First-principles data

crystal	method	remark	total thermal conductivity (300 K) [W/(m K)]	charge-carrier thermal conductivity at room temperature [W/(m K)]	phonon thermal conductivity at room temperature [W/(m K)]
melt-quenched amorphous B32Ta68	r2SCAN	a learned potential made the glass; this method failed its lab check	4.53	4.03	0.49
melt-quenched amorphous Al27Ni18Zr55	r2SCAN	a learned potential made the glass; this method failed its lab check	4.46	3.94	0.53